formula & space group & system & theory & result \\
\hline
LiSc3S4 & R-3m & (0001) surface & r2SCAN+rVV10 & E$_{surf}$ 0.61 J/m² \\
Al1 Co2 Nb2 & P4/mbm & - & r2SCAN & DOS(E$_F$) 0.48 per eV per atom \\